{"formula": "CoPt₂Pd₂", "sg": "I4/mmm, tetragonal", "case": "(110)-oriented surface, 3.8 Å film", "xc": "PBEsol", "computed energy band gap [eV]": 0.00}
{"formula": "bismuth disulfide (BiS₂)", "sg": "C2/m, monoclinic", "case": "As incorporated on the S sublattice (As_S), site 4i at 0.42 0 0.47", "xc": "r2SCAN+rVV10 with HSE06 band edges", "zero-phonon line for electron capture in charge state 0 [eV]": 1.33, "lattice reorganization energy λ (e⁻ capture, initial q = 0) [eV]": 0.40, "mean phonon energy of the q → q − 1 electron-capture transition with q = 0 [meV]": 21, "lower bound on the Huang–Rhys factor S for electron capture in charge state 0": 19.4, "configuration-coordinate crossing-point barrier for electron capture by the 0 charge state [eV]": 0.53, "luminescence band maximum for radiative capture of an electron by the defect with charge 0 [eV]": 0.92}
{"formula": "crystalline HfN on amorphous Al2O3 with 4.5 O/nm² between them", "xc": "r2SCAN with HSE06 band edges", "remark": "a learned potential made the glass; doubtful", "barrier height Φ_Bp [eV]": 4.301}
{"formula": "Pd₃Cu₂Au₂", "sg": "C2/m, monoclinic", "xc": "r2SCAN", "main component V_zz of the EFG tensor at Cu [×10²¹ V/m²]": 1.07, "Cu quadrupolar asymmetry parameter η_Q": 0.62, "Cu quadrupolar coupling constant C_Q (absolute value) [MHz]": 5.67, "highest pure quadrupole resonance frequency of copper [MHz]": 3.01}